With DFT (r2SCAN), we obtain for S2SnTa [P6_3/mmc, hexagonal] a width of the energy window where the principal components of Re ε differ in sign of 0.69 eV, a chroma C* of 12, a L* of 71, an a* (CIE 1976 L*a*b*) of 7, a b* component in CIE L*a*b* color space of 10 and a minimum principal-axis plasma energy ħω_p,min of 2.27 eV. Calculations on AuCs2Fe2O3 [R32, rhombohedral] with DFT (r2SCAN) yield a net magnetization of 0.00 μB/atom.